Boltzmann equation in PET-OMat, on a structure that the potential relaxed and DFT didn't run on Ni(BrO3)2 (space group P21), temperature: 300 finished: average phonon broadening relative to mode frequency at room temperature from the BTE with a machine-learning force field = 5.00 %, coherence fraction κC/κL at room temperature (MLIP, BTE) = 23.00 %, fraction of the scattering of heat-carrying phonons arising from four-phonon (4ph) processes at room temperature in a Boltzmann transport calculation with a machine learning interatomic potential (MLIP) = 23.0 %, phonon mean-free-path at a normalised accumulated thermal conductivity of 0.5 at room temperature (Peierls–Boltzmann equation, ML interatomic potential) = 12.3 nm
Boltzmann equation in PET-OMat, on a structure that the potential relaxed and DFT didn't run on Sr3Ir2O8 (space group P-62c), temperature: 300 finished: average phonon broadening relative to mode frequency at room temperature from the BTE with a machine-learning force field = 1.48 %, coherence fraction κC/κL at room temperature (MLIP, BTE) = 13.03 %, fraction of the scattering of heat-carrying phonons arising from four-phonon (4ph) processes at room temperature in a Boltzmann transport calculation with a machine learning interatomic potential (MLIP) = 6.0 %, phonon mean-free-path at a normalised accumulated thermal conductivity of 0.5 at room temperature (Peierls–Boltzmann equation, ML interatomic potential) = 58.5 nm